Calculated properties

compound	symmetry	theory	remark	result
NaHgSb (sodium mercury antimonide)	P6₃mc, #186	DFT (r2SCAN)	-	conventional cell volume 157.0 Å³; number of formula units Z 2
Pb₄InTe₅ (lead indium telluride)	C2/m, #12	r2SCAN+rVV10	-	cell volume V (20 atoms) 666.0 Å³
ZrRu₂Nb₂N₅ (zirconium ruthenium niobium nitride)	Imm2, #44	MACE-MPA-0 (machine-learned potential)	-	volume of the conventional unit cell (Z = 2) 217.6 Å³
BiGeRuO₇	C2, #5	r2SCAN+rVV10	-	volume of the unit cell 495.2 Å³; number of formula units Z 4
SrGa6	P4/mmm	DFT (PBEsol)	-	cell volume (7 atoms) 142.6 Å³
Pd₆S (palladium sulfide)	P2₁/c, #14	DFT (r2SCAN)	-	cell volume 425.3 Å³; number of atoms in the cell 28
Mg₃Pd intermetallic	Pnma, #62	DFT (PBE)	-	unit-cell volume (Z = 4) 325.1 Å³; volume per atom 20.32 Å³
ScMn₃Cu₁₂ intermetallic	P4/mmm, #123	DFT (PBEsol)	not the ground state	unit-cell volume 200.2 Å³; number of formula units Z 1
Ba₂PbSnO₆ (barium lead tin oxide)	Fm-3m, #225	RPBE	-	unit-cell volume (40 atoms) 636.2 Å³
LaCu₂Al₄Si (lanthanum copper aluminum silicide)	Pmm2, #25	r2SCAN+rVV10	-	unit cell volume (8 atoms) 140.7 Å³
ordered Mg₀.₅Cd₀.₅S₀.₅Te₀.₃₇₅Se₀.₁₂₅	I4/mmm, #139	DFT (r2SCAN)	-	unit cell volume (32 atoms) 730.3 Å³
TiNbTe₄ (titanium niobium telluride)	C2/m, #12	r2SCAN+rVV10	-	unit cell volume 327.0 Å³; number of formula units Z 2
Ra2N	R-3m	r2SCAN+rVV10	-	conventional cell volume (hexagonal axes) 342.7 Å³; number of formula units Z 3
BaSiF6	Fm-3m	DFT (r2SCAN)	-	volume of the unit cell 628.5 Å³; number of atoms in the cell 32
Ti₄InSnC₂ (titanium indium tin carbide)	P-6m2, #187	DFT (PBEsol)	-	volume of the conventional unit cell (8 atoms) 116.9 Å³
YAuAgIn intermetallic	F-43m, #216	PET-OMat-S (machine-learned potential)	-	unit cell volume (Z = 4) 340.0 Å³